La2PtZn in P21/m was studied in DFT-r2SCAN, where its mean Bader basin volume (La) equals 24.7 Å³, its mean Bader basin volume (Pt) equals 31.7 Å³ and its mean Bader basin volume (Zn) equals 24.3 Å³. C$_{11}$H$_{11}$Br$_{2}$N$_{2}$Sb in P2$_{1}$/m was studied in r²SCAN+rVV10, where its mean Bader basin volume (N) equals 13.7 Å³, its mean Bader basin volume (H) equals 6.2 Å³, its mean Bader basin volume (C) equals 10.7 Å³, its mean Bader basin volume (Sb) equals 22.7 Å³ and its mean Bader basin volume (Br) equals 41.6 Å³. BrKO$_{3}$ in R3m was studied in DFT-r2SCAN, where its mean Bader basin volume (K) equals 20.4 Å³, its mean Bader basin volume (Br) equals 13.0 Å³ and its mean Bader basin volume (O) equals 17.1 Å³. Within r²SCAN+rVV10, BaRb$_{2}$SnTe$_{4}$ in I$\bar{4}$2m is found to have a mean Bader basin volume (Rb) of 28.4 Å³, a mean Bader basin volume (Ba) of 30.8 Å³, a mean Bader basin volume (Sn) of 25.3 Å³ and a mean Bader basin volume (Te) of 50.0 Å³.